Simulation summary

compound	space group	case	functional	remark	result
hexagonal WC (10-10)/tetragonal MoB (001)	-	-	r2SCAN+rVV10	-	interfacial work of separation 4.84 J/m²; minimum distance across the interface d_min 1.63 Å; junction contact potential 0.940 eV
Sr2Pb2CuFeO6	No. 26	-	r2SCAN+SOC	-	orbital magnetic moment of iron with spins along c 0.016 μ_B
Mg4MnO5	No. 12	-	r2SCAN+U	-	Pugh's ratio B/G 1.42; v_l 8.94 km/s; v_t 5.39 km/s; Debye velocity 5.96 km/s; θ_D 834 K; minimum lattice thermal conductivity 2.4 W/(m K)
AlTa3(PO4)6	No. 146	temperature: 300 K	r²SCAN	-	constant-volume volumetric heat capacity ρc_v 1.91 MJ/(m³ K)
Sr2YbAsCl3	P4/mmm	-	r2SCAN+rVV10	-	hull distance 83 meV atom⁻¹; E_coh per atom 4.19 eV per atom; calculated density 4.22 g/cm³; energy of formation including the spin-orbit interaction -2.303 eV per atom
SrPtV2O8	P-3m1	-	r2SCAN shifted to the HSE06 gap	-	long-wavelength refractive index 2.13; optical permittivity ε_opt 4.52; real refractive index (589 nm) 2.22; long-wavelength refractive-index anisotropy 0.006; birefringence value (Δn) at λ = 589 nm 0.041; V-number 16
CdC4N2H4Cl2	No. 12	cadmium vacancy defect (Vac(Cd))	r2SCAN+rVV10 with HSE06 band edges	further charges may be stable	no. of unpaired electrons for defect charge +2 0.00; no. of unpaired electrons for defect charge +1 1; no. of unpaired electrons for defect charge 0 2; no. of unpaired electrons for defect charge -1 1; no. of unpaired electrons for defect charge -2 0.00
VW2S4	No. 12	-	r²SCAN	-	lowest Γ-point phonon frequency excluding acoustic modes (imaginary reported as negative) 141.9 1/cm
HfZr2Se6	No. 162	-	r2SCAN+rVV10	-	calculated density 6.04 g/cm³; formation energy with respect to competing phases 0 meV atom⁻¹; E_coh per atom 5.43 eV per atom
In2GaAlS6	No. 15	-	r²SCAN	-	stiffness coefficient c44 22.1 GPa; stiffness coefficient c55 21.7 GPa; stiffness coefficient c66 28.2 GPa; stiffness coefficient c15 5.0 GPa; stiffness coefficient c25 13.9 GPa; stiffness coefficient c35 6.8 GPa
Li8Cu5O10	Cm	-	r²SCAN	-	distance between the nearest copper and oxygen atoms 1.83 Å; distance between the nearest lithium and oxygen atoms 1.89 Å
Ba3In2As4	No. 58	-	r2SCAN+rVV10	-	hull distance 0.0 meV atom⁻¹; E_coh per atom 3.77 eV per atom; calculated density 5.39 g/cm³
Zn2Sn2AsP3	No. 5	lithium dopant on a zinc site (Li(Zn)), under the most favorable growth conditions for the defect	r2SCAN with HSE06 band edges	-	defect formation energy of the 0 charge state for E_F at the valence band edge 1.12 eV; defect formation energy of the -1 charge state for E_F at the valence band edge 1.14 eV
In2SnGeTe4	No. 10	antimony dopant on a germanium site (Sb(Ge)), 1 out of 4	SCAN+rVV10	-	N(E) within ~0.4 eV of E_F 0.396 states/eV per atom
K3MoF7	Cm	-	r2SCAN+U	-	Curie point 0.19 K; mean-field ordering temperature 0.33 K; Θ_CW 0.33 K; spin wave (SW) bandwidth W_SW 0.18 meV
LaBiO2	Cccm	-	r²SCAN	-	calculated density 7.39 g/cm³; formation energy with respect to competing phases 60 meV atom⁻¹; E_coh per atom 5.51 eV per atom; DOS at the Fermi level 0.13 per eV per atom
Ra2PaAmO6	Fm-3m	-	r2SCAN shifted to the HSE06 gap	-	long-wavelength refractive index 1.97; optical permittivity ε_opt 3.86; real refractive index (589 nm) 2.00; V-number 34; direct optical absorption onset E_onset at 1 μm⁻¹ 3.29 eV; calculated onset–gap separation (E_onset − E_gap) 0.18 eV
Sm4AlSe2	Cmcm	(023) surface	r2SCAN+rVV10	-	surface energy 1.01 J/m²
Hf2V3Rh	No. 166	-	r²SCAN	-	nearest-neighbour V–V distance 2.57 Å; distance between the nearest vanadium and rhodium atoms 2.58 Å; distance between the nearest hafnium and rhodium atoms 3.01 Å
InB4PSb4	No. 82	-	PET-MAD-S 1.6 (machine-learned potential)	-	second-order elastic constant C44 78.72 GPa; Poisson's ratio ν_H in the Hill approximation 0.213; Vickers hardness (empirical model) 9.735 GPa; v_L (polycrystal) 5.461 km/s; transverse elastic wave velocity in the polycrystal 3.299 km/s; elastic Debye temperature θ_D 407.2 K
Th2NAsO	P3m1	+1.5% biaxial strain in the (0001) plane, other dimensions held	r²SCAN	-	lowest Γ-point phonon frequency excluding acoustic modes (imaginary reported as negative) 86.10 1/cm; mean high-frequency relative permittivity 8.533; static refractive index n(0) averaged over directions 2.921
quasi-skutterudite Ca3Rh4Sn13	-	-	r²SCAN	-	modulus of rigidity 29.3 GPa; E 78.3 GPa; lateral contraction ratio ν 0.34; calculated density 7.44 g/cm³; K 79.7 GPa; universal elastic anisotropy (A_U) 0.57
wurtzite aluminium nitride	No. 186	carbon–magnesium complex (C(N)–Mg(Al))	PBE0	-	association energy (positive = bound) for C(N) (q = +1) + Mg(Al) (q = -1) -> (C(N)–Mg(Al)) (q = 0) 1.00 eV; association energy (positive = bound) for C(N) (q = 0) + Mg(Al) (q = -1) -> (C(N)–Mg(Al)) (q = -1) 0.43 eV; association energy (positive = bound) for C(N) (q = -1) + Mg(Al) (q = -1) -> (C(N)–Mg(Al)) (q = -2) -0.96 eV
Rb2Au2ZrTe4	C222	-	r2SCAN+rVV10	-	energy spacing of the two uppermost valence bands 0.56 eV